Calculated properties

SrYMg₄Pt₂ (space group Amm2) by MACE-MPA-0 (machine-learned potential) => volume of the conventional unit cell 372.4 Å³, number of atoms in the cell 16, volume per atom 23.27 Å³
Sr₃In₂O₄Te₂ (space group R-3m) by rVV10 => volume of the conventional unit cell (hexagonal axes) 689.5 Å³, number of atoms in the cell 33
Cs8I3Br5 (space group R-3m) by r2SCAN+rVV10 => volume of the conventional unit cell (hexagonal axes) 2424 Å³, number of atoms in the cell 48
Sc2InSb (space group R-3m) by MACE-MPA-0 (machine-learned potential) => volume of the conventional unit cell (hexagonal axes) 308.1 Å³, number of atoms in the cell 12
Pt₅Au (space group Cmmm) by MACE-MPA-0 (machine-learned potential) => volume of the conventional unit cell 192.2 Å³, number of atoms in the cell 12
SrPb₄S₅ (space group Immm) by PBEsol => volume of the conventional unit cell 518.7 Å³, number of formula units Z 2
ThIrSb (space group P6₃mc) by r²SCAN => volume of the conventional unit cell 144.8 Å³, number of atoms in the cell 6
Li₄GdBiO₆ (space group C2) by r²SCAN => volume of the conventional unit cell 273.8 Å³, number of atoms in the cell 24
Hf₃PtSe₇Te (space group P3m1) by rev-vdW-DF2 => volume of the conventional unit cell 297.5 Å³, number of atoms in the cell 12
K7Au5Sb4O16 (space group P2) by r²SCAN => volume of the conventional unit cell 504.2 Å³, number of formula units Z 1
LaNi₃Cu₂ (space group Cmmm) by r²SCAN => volume of the conventional unit cell (Z = 2) 173.2 Å³
Magnéli phase tetravanadium heptoxide by r2SCAN+D4 => volume of the conventional unit cell (Z = 2) 218.7 Å³
sodium tetraiodoaluminate (space group Pnma) by r2SCAN+rVV10 => volume of the conventional unit cell 950.6 Å³, number of formula units Z 4
K₃Bi₂ (space group C2/c) by PBEsol => volume of the conventional unit cell 796.3 Å³, number of atoms in the cell 20
CdZr₆N₄ (space group Cmcm) by r2SCAN+rVV10 => volume of the conventional unit cell 646.4 Å³, number of atoms in the cell 44
CaCd₂As₂ (space group P-3m1) by PBEsol => volume of the conventional unit cell (Z = 1) 117.8 Å³, volume per atom 23.57 Å³
MgZnTe₂ (space group P3m1) by PBEsol => volume of the conventional unit cell 122.4 Å³, number of atoms in the cell 4
Na2LiSbO4 (space group P-6m2) by PBE => volume of the conventional unit cell 108.4 Å³, number of atoms in the cell 8, volume per atom 13.55 Å³
In2SeS (space group R3m) by r2SCAN+rVV10 => volume of the conventional unit cell (hexagonal axes) 334.6 Å³, number of atoms in the cell 12
ScPt₂Si (space group Cmcm) by PBEsol => volume of the conventional unit cell (16 atoms) 249.8 Å³
BaSrSi₄ (space group Immm) by r²SCAN => volume of the conventional unit cell 291.8 Å³, number of atoms in the cell 12
YNbPd₂Se₅ (space group P4/mmm) by r2SCAN+rVV10 => volume of the conventional unit cell 360.2 Å³, number of atoms in the cell 18
Si₃Ge₃N₈ (space group Pm) by MACE-MPA-0+D3(BJ) (machine-learned potential) => volume of the conventional unit cell 159.5 Å³, number of formula units Z 1, volume per atom 11.39 Å³
CaBi₂O₄ (space group C2/m) by MACE-MPA-0+D3(BJ) (machine-learned potential) => volume of the conventional unit cell (28 atoms) 480.6 Å³
SiICl₂ (space group P2₁/c) by rev-vdW-DF2 => volume of the conventional unit cell (16 atoms) 549.0 Å³
Hf₅Sn₃ (space group P6₃/mcm) by HSEsol => volume of the conventional unit cell 341.0 Å³, number of formula units Z 2
Gd₂NiZn₃ (space group Pmm2) by PET-OMat-S (machine-learned potential) => volume of the conventional unit cell (Z = 1) 120.0 Å³
PbSb2O6-type SrSb2O6 (space group P-31m) by CHGNet 0.3.0 (machine-learned potential) => volume of the conventional unit cell (Z = 1) 134.1 Å³, volume per atom 14.90 Å³
Ag₅PdSn₂ (space group Pmm2) by PET-OMat-S (machine-learned potential) => volume of the conventional unit cell 150.8 Å³, number of formula units Z 1, volume per atom 18.85 Å³
Mg2SiGeO6 (space group R3) by rigid-ion Morse (force field) => volume of the conventional unit cell (hexagonal axes) 287.4 Å³, number of formula units Z 3
CsKNi₂F₆ (space group P4/mmm) by PBE+U => volume of the conventional unit cell 142.9 Å³, number of formula units Z 1, volume per atom 14.29 Å³
lithium chloride (space group P4₂/mnm) by MACE-MPA-0 (machine-learned potential) => volume of the conventional unit cell (Z = 4) 179.2 Å³